Simulation summary

Calculations on PtTa4 (Fmmm, #69) with PBEsol yield a unit cell volume (20 atoms) of 341.6 Å³.